First-principles data

At the r2SCAN+rVV10 level, alphaII-vanadyl phosphate shows a cell volume (Z = 2) of 153.0 Å³.